Simulation summary

Formula; Symmetry; Theory; ⟨d⟩ from the Sb site to its 4 NNs [angstrom]
In₃Ga₄SbAs₆; #8; r2SCAN; 2.726